Calculated properties

N12 predicts that a chromium-on-bismuth substitution (Cr_Bi) in BGO (Bi4Ge3O12) (1/8 substitution) has a total spin magnetic moment of the cell of 3 Bohr magnetons and a largest local magnetic moment (spin contribution) of 2.734 Bohr magnetons.
AM05 gives a hafnium-on-strontium substitution (Hf_Sr) in tetragonal SrMoO4 (1/4 substitution) (remark: doubtful: the moment doesn't fit the electron count, so bands are partly filled on this k-mesh) a total spin magnetic moment of the cell of 0.919 Bohr magnetons and a largest local magnetic moment (spin contribution) of 0.480 Bohr magnetons.
r2SCAN predicts that a neutral Ba vacancy (site 2 of 2) in Ba2In2O5 (C2/c) (36-atom cell) (remark: doubtful: the moment doesn't fit the electron count, so bands are partly filled on this k-mesh) has a total spin magnetic moment of the cell of 1.875 Bohr magnetons and a largest local magnetic moment (spin contribution) of 0.846 Bohr magnetons.
v2-sregTM gives a platinum-on-germanium substitution (Pt_Ge) in D03 Fe3Ge (1/8 substitution) (remark: doubtful) a total spin magnetic moment of the cell of 53.35 Bohr magnetons.
LDA predicts that a nitrogen-on-oxygen substitution (N_O) (next to 2 Pb) in K2PbO3 (Cmc21) (1/18 substitution) has a total spin magnetic moment of the cell of 1 Bohr magnetons and a largest local magnetic moment (spin contribution) of 0.806 Bohr magnetons.
DD-r2SCANH predicts that a bismuth-on-selenium substitution (Bi_Se) (site 3 of 3) in Cd5ZnS3Se3 (R3) (1/12 substitution) has a total spin magnetic moment of the cell of 1 Bohr magnetons and a largest local magnetic moment (spin contribution) of 0.302 Bohr magnetons.
LDA predicts that a germanium-on-phosphorus substitution (Ge_P) (site 2 of 2) in GaAl6P4As3 (Imm2) (1/8 substitution) (remark: doubtful) has a total spin magnetic moment of the cell of 0.101 Bohr magnetons and a largest local magnetic moment (spin contribution) of 0.017 Bohr magnetons.
EV93 gives an iridium-on-cobalt substitution (Ir_Co) in CoNiCuSi (F-43m) (1/8 substitution) (remark: doubtful) a total spin magnetic moment of the cell of 2.765 Bohr magnetons and a largest local magnetic moment (spin contribution) of 0.440 Bohr magnetons.
PBEsol predicts that a neutral zinc vacancy defect (Vac_Zn) (site 2 of 3) in MgZn3O4 (Cc) (supercell size: 32 atoms) has a total spin magnetic moment of the cell of 1.911 Bohr magnetons and a largest local magnetic moment (spin contribution) of 0.333 Bohr magnetons.
LDA predicts that a palladium-on-tantalum substitution (Pd_Ta) in Ta2O5 (Cmmm) (1/8 substitution) has a total spin magnetic moment of the cell of 0.962 Bohr magnetons and a largest local magnetic moment (spin contribution) of 0.198 Bohr magnetons.
r2SCAN predicts that a chromium-on-lithium substitution (Cr_Li) (site 1 of 2) in hexagonal LiO (P63/mmc) (1/36 substitution) (remark: doubtful) has a total spin magnetic moment of the cell of 1 Bohr magnetons.
r2SCAN+rVV10 predicts that a nitrogen-on-oxygen substitution (N_O) (next to 3 Ga and 1 Ni) in inverse spinel NiGa2O4 (Imma) (1/16 substitution) (remark: not the ground state) has a total spin magnetic moment of the cell of 7 Bohr magnetons and a largest local magnetic moment (spin contribution) of 1.664 Bohr magnetons.
r2SCAN+D3(BJ) gives a neutral tungsten vacancy defect (Vac_W) (next to 3 S and 3 Se) in W2Mo3S6Se4 (Cm) (supercell size: 30 atoms) (remark: doubtful: the moment doesn't fit the electron count, so bands are partly filled on this k-mesh) a total spin magnetic moment of the cell of 0.667 Bohr magnetons and a largest local magnetic moment (spin contribution) of 0.192 Bohr magnetons.
HSEsol gives a neutral antimony vacancy defect (Vac_Sb) (site 4 of 4) in Al8PAs3Sb4 (Pm) (supercell size: 32 atoms) (remark: doubtful) a total spin magnetic moment of the cell of 0.000 Bohr magnetons and a largest local magnetic moment (spin contribution) of 0.000 Bohr magnetons.
r2SCAN gives Ge substituting for B in Mg3BN3 (P63/mmc) (1 in 8) a total spin magnetic moment of the cell of 1 Bohr magnetons and a largest local magnetic moment (spin contribution) of 0.192 Bohr magnetons.
PBEsol+SOC gives a phosphorus-on-oxygen substitution (P_O) in scheelite-type CaMoO4 (I41/a) (1/16 substitution) a total spin magnetic moment of the cell of 1 Bohr magnetons, a largest local magnetic moment (spin contribution) of 0.294 Bohr magnetons and a maximum on-site orbital magnetic moment (absolute value) of 0.003 Bohr magnetons.